r2SCAN run on Bi3RhZrIr3O14 (space group R-3m) (remark: the magnetic order is undecided) finished: net magnetic moment μ = 0.0 Bohr magnetons per atom
r2SCAN+rVV10 run on AgNb2Se2S4 (space group C2/m) finished: imaginary part of the interband dielectric function at 0.5 eV = 16, imaginary part of the interband dielectric function at 0.75 eV = 11, imaginary part of the interband dielectric function at 1 eV = 11, imaginary part of the interband dielectric function at 1.25 eV = 8.3, imaginary part of the interband dielectric function at 1.5 eV = 7.6, imaginary part of the interband dielectric function at 2 eV = 10